DFT results

orthorhombic Y5GeSi2 [Cmcm] by r2SCAN+rVV10 → density 4.82 g/cm³, energy above competing phases 0 meV/atom, cohesive energy 5.28 eV/atom, states at Fermi level 0.50 per eV per atom
cubic ArOs2O6 [Fd-3m] by r2SCAN+rVV10 → density 6.72 g/cm³, energy above competing phases 84 meV/atom, cohesive energy 4.70 eV/atom, states at Fermi level 0.30 per eV per atom
tetragonal CrCl2 [I4/mmm] by PBE → density 2.43 g/cm³, energy above competing phases 117 meV/atom, cohesive energy 3.26 eV/atom; vs experiment: CrCl2 (Pnnm): density = 2.88 g/cm³ (298 K), cohesive energy = 3.58 eV per atom (heats of formation)
rhombohedral Ni6MnO7 [R-3m] by r2SCAN+U → density 6.56 g/cm³, energy above competing phases 9 meV/atom
monoclinic FeRhSe4 [P21/c] by r2SCAN → density 7.14 g/cm³, cohesive energy 3.74 eV/atom, states at Fermi level 0.25 per eV per atom
KC4N3 [R-3c] by r2SCAN → density 1.62 g/cm³, energy above competing phases 284 meV/atom, cohesive energy 5.62 eV/atom
AlB2-type TiB2 [P6/mmm] by r2SCAN → density 4.52 g/cm³, energy above competing phases -259 meV/atom, cohesive energy 6.79 eV/atom, states at Fermi level 0.12 per eV per atom; vs experiment: density = 4.52 g/cm³ (hexagonal, theoretical density), cohesive energy = 435 kcal/mol (298 K)
CaGa2SiO6 [P-1] by r2SCAN → density 4.50 g/cm³, energy above competing phases 12 meV/atom, cohesive energy 5.63 eV/atom
Rb2SiTe3 [C2/m] by r2SCAN+rVV10 → density 4.01 g/cm³, energy above competing phases 10 meV/atom, cohesive energy 3.12 eV/atom
CaO3(BrO3) [Cc] by r2SCAN → density 3.00 g/cm³, energy above competing phases 171 meV/atom, cohesive energy 3.24 eV/atom
Fe7Sn [Im-3m] by r2SCAN → density 8.26 g/cm³, energy above competing phases 73 meV/atom, cohesive energy 4.42 eV/atom, states at Fermi level 0.47 per eV per atom
tetragonal Na2Eu2Ti3O10 [I4/mmm] by r2SCAN → density 5.26 g/cm³, energy above competing phases 49 meV/atom, cohesive energy 5.94 eV/atom, states at Fermi level 0.36 per eV per atom